r2SCAN+U+rVV10 predicts that KZnMnCl₅ [C2/c] has a quadrupole coupling size (Zn) of 3.78 MHz, a highest NQR line (Zn) of 1.03 MHz, a field gradient Vzz (Mn) of -4.32 ×10²¹ V/m², a field gradient's asymmetry (Mn) of 0.37, a quadrupole coupling size (Mn) of 34.5 MHz and a highest NQR line (Mn) of 10.1 MHz. r2SCAN+U gives SrCaVF₆ [P3̄1c] a mean Bader charge (Sr) of 1.75 e, a mean Bader charge (Ca) of 1.67 e, a mean Bader charge (V) of 1.61 e and a mean Bader charge (F) of -0.84 e. r2SCAN meta-GGA predicts that CaMg₅Ag₆ [Immm] has a states at the Fermi level per eV per atom of its element (Ca 3d) of 0.47 and a states at the Fermi level per eV per atom of its element (Ag 4d) of 0.025. r2SCAN+rVV10 gives TlBi5S8 [Cm] a mean Bader basin volume (Tl) of 36.8 Å³, a mean Bader basin volume (Bi) of 22.0 Å³ and a mean Bader basin volume (S) of 31.1 Å³. r2SCAN+U+rVV10 gives CoRe₂O₈·4H₂O [P1̄] a gap slope with pressure of -105 meV/GPa, a calculated gap slope with log volume of 2.02 eV, a calculated least direct gap slope with log volume of 2.03 eV, a log moment slope with log volume of -0.02 and a hydrostatic bulk modulus of 19.2 GPa. r2SCAN meta-GGA predicts that ZrPd₃Au₂ [Cmmm] has a volume of 16.6 Å³ per atom. M05 gives InAlPAs [Pmm2] (uniaxial strain ∥ [001]: +1.5%, transverse dimensions constant) a calculated smallest direct gap of 2.334 eV. r2SCAN meta-GGA predicts that paired N-on-Sc and Sc-on-N antisites in rock salt scandium nitride [Fm3̄m] (charge: 0) (remark: ends as another defect, in which an exchanged atom lies far from the site that it was given) has an energy to exchange two nearby atoms of 18.96 eV. OFR2 predicts that Ga₅N₂As₂Sb [Cm] (remark: doubtful: it includes the strain energy of another functional's geometry) has a formation energy of -0.18 eV per atom. r2SCAN meta-GGA gives Co2Ni6Pt [C2/m] an elastic constant (C46) of -1.6 GPa. r2SCAN+rVV10 gives Cd3MnTe4 [Pmm2] a largest longitudinal piezoelectric strain coefficient of 2.8 pC/N, a largest longitudinal piezoelectric stress coefficient of 0.10 C/m², a largest transverse coefficient e31,f of a clamped film of 0.10 C/m², a hydrostatic piezoelectric coefficient of 0.1 pC/N, a least principal strain coefficient in a field along the polar axis of -2.3 pC/N and a largest piezoelectric shear coefficient of 5.0 pC/N. DFT (PBEsol) gives Ti₃Pd₅ [P4/mmm] a lowest optical phonon at the zone centre (negative if imaginary) of 65.96 cm⁻¹. r2SCAN meta-GGA gives cesium hexafluoroscandate [P4/mnc] an electron mass (in the ab plane) of 0.46 m_e and an electron mass (along c) of 0.55 m_e. r2SCAN+U predicts that ZnMnF₅ [C2/c] has a formation energy of -2.67 eV per atom. r2SCAN+rVV10 predicts that CaAl₂SnAs₄ [I4̄2m] has a volume of 26.7 Å³ per atom. r2SCAN+rVV10 gives tetragonal Si₃Ge(110) [diamond structure (100)]/monoclinic InGa₃N₄(010) [wurtzite (11-20)] a shortest distance across of 1.76 Å and an interface dipole of 0.714 eV. HSE06 hybrid DFT gives a defect pair of Ge on the La site and Ge on the La site in hexagonal lanthanum oxide (remark: the host may rearrange around Ge_La–Ge_La(+3)) a binding energy (positive if they attract) (Fermi level at the host's own trapped hole's level) of 0.24 eV. r2SCAN meta-GGA predicts that Ti₅Ga₃Al [P6₃/mcm] has a plasma frequency of 1.89 eV, a rms Fermi velocity of 1.84 ×10⁵ m/s, a resistivity times mean free path of 28.3 ×10⁻¹⁶ Ω m², a lowest plasma frequency of 1.54 eV, a highest plasma frequency of 2.43 eV and a resistivity times mean free path along best axis of 18.0 ×10⁻¹⁶ Ω m². optPBE-vdW gives Sr₂NiO₃ [Immm] a volume of 14.6 Å³ per atom. r2SCAN+rVV10 predicts that In₅Cl₉ [R3̄c] has a hole mass (in the ab plane) of 4.2 m_e and a hole mass (along c) of 4.2 m_e. r2SCAN0 predicts that tetragonal dimanganese antimonide has a magnetic moment of 0.31 μB per atom. Measurements on it find a saturation moment per atom of 0.627 μB (tetragonal). r2SCAN meta-GGA gives YCdIn [P6₃mc] a calculated band gap of 0.00 eV. r2SCAN+rVV10 predicts that tin monosulfide [Fddd] has an electron mass (along c) of 0.19 m_e, an electron mass (along a) of 0.51 m_e and an electron mass (along b) of 0.69 m_e. As measured, SnS (orthorhombic, Pnma) has an electron mass of 0.45 m_e (density-of-states). HSE06 hybrid DFT predicts that F migration by the interstitial mechanism in ZnTe [F-43m] (zinc-blende, charge -1) has a migration barrier (in all three dimensions) of 0.89 eV. HSE06 hybrid DFT predicts that Ac₂CuNiO₆ [Fm3̄m] has a sizes of the largest moments within atomic spheres (Cu) of 0.91 μB, a sizes of the largest moments within atomic spheres (Ni) of 0.86 μB and a sizes of the largest moments within atomic spheres (O) of 0.16 μB. r2SCAN meta-GGA predicts that Zr₇Co₂Au₂ [Imm2] has a mean Bader charge (Zr) of 1.15 e, a mean Bader charge (Co) of -2.15 e and a mean Bader charge (Au) of -1.88 e. r2SCAN meta-GGA gives HfGa₂Al₈ [Immm] a mean interband ε2 from 800 to 2500 nm of 70. HSE06 hybrid DFT predicts that Rb3Rh2O4 [Cmcm] has a calculated band gap of 1.55 eV. DFT-LDA predicts that Y2NiF8 [C2/m] has a largest spin moment on one atom of 1.683 μB. r2SCAN meta-GGA gives La8Si5Sb [I-4] a mean interband ε2 from 800 to 2500 nm of 22. r2SCAN meta-GGA gives MgCo₂Ga₃ [Cmcm] a states at the Fermi level of 0.51 per eV per atom. r2SCAN meta-GGA predicts that ScIn3 on SiGe(110) has an interface energy of 0.59 J/m².